[TASK] Y₃Sc₂Ga₃O₁₂ (YSGG) [Ia3̄d, No. 230]: theoretical band gap = 5.48 eV
[DFT (r2SCAN)] Zr2Ni2Rh4B [I4/mmm]: colour CIELAB (L*) = 79, colour CIELAB (a*) = -1, colour CIELAB (b*) = -1, colour CIELAB (C*) = 2
[r2SCAN+rVV10] YPt7Al2 [I4/mmm], (114) surface: work function = 4.77 eV
[DFT (r2SCAN)] Mg2 Ru1 Zn6 [C2/m, No. 12]: states at the Fermi level per eV per atom of its element (Ru 4d) = 0.60, states at the Fermi level per eV per atom of its element (Zn 3d) = 0.007
[rVV10] S4 Sb1 V1 [C2/m, No. 12]: theoretical band gap = 0.00 eV
[r2SCAN+rVV10] rhombohedral titanium(III) fluoride: formation energy = -3.67 eV/atom; vs measured: formation enthalpy -343.1 kcal/mol, or -3.72 eV/atom (298 K)
[r2SCAN+rVV10] Ca2 Cl9 Cu1 Rb3 [C2/m, No. 12]: formation energy = -2.21 eV/atom
[r2SCAN+rVV10 shifted to the HSE06 gap] Ba2 H2 O1 [Ibam, No. 72]: refractive index at 589 nm (along a) = 1.84, refractive index at 589 nm (along b) = 1.88, refractive index at 589 nm (along c) = 1.91
[DFT (r2SCAN)] Au1 Hf1 In1 [P4/nmm, No. 129]: density of states within about 0.2 eV of the Fermi level = 0.331 states/eV per atom, energy relative to the F-43m structure = 154.3 meV/atom
[r2SCAN+rVV10] As3 La8 S1 Te4 [R3̄m, No. 166]: states at the Fermi level per eV per atom of its element (La 5d) = 0.61, states at the Fermi level per eV per atom of its element (La 4f) = 0.10, states at the Fermi level per eV per atom of its element (As 4s) = 0.002, states at the Fermi level per eV per atom of its element (As 4p) = 0.058, states at the Fermi level per eV per atom of its element (Te 5s) = 0.002, states at the Fermi level per eV per atom of its element (Te 5p) = 0.067
[DFT (r2SCAN)] Al2 Au1 Ni3 Zr2 [P3m1, No. 156]: wavelength (dip in reflectance) = 720 nm, reflectance (dip in reflectance) = 37 %
[hybrid DFT (HSE06)] Ag5 Cu3 [I4mm, No. 107] (remark: doubtful): shear modulus (Hill average) = 31.83 GPa, Young's modulus (Hill average) = 86.27 GPa, Poisson's ratio (Hill average) = 0.355, longitudinal speed of sound in a polycrystal = 3.823 km/s, transverse speed of sound in a polycrystal = 1.812 km/s, elastic Debye temperature = 242.7 K
[r2SCAN+U+rVV10] MnGe2Br6 [C2/m]: net magnetic moment = 0.00 μB/atom
[DFT (LDA)] IrPdCuAl [F-43m]: lowest optical phonon at the zone centre (negative if imaginary) = 160.0 cm⁻¹
[HSE06 + SOC] Ca3 N2 O1 Zn1 [P4/mmm, No. 123], conduction-band electrons: Seebeck coefficient at 600 K (doping 1e+18 per cm³) = -675 μV/K, Seebeck coefficient at 600 K (doping 1e+19 per cm³) = -477 μV/K, Seebeck coefficient at 600 K (doping 1e+20 per cm³) = -281 μV/K, Seebeck coefficient at 600 K (doping 1e+21 per cm³) = -101 μV/K
[hybrid DFT (HSE06)] ordered Cd₀.₇₅Zn₀.₂₅S [R3m, No. 160], Hg_Zn center, sublattice concentration 1/4: substitution energy = 1.23 eV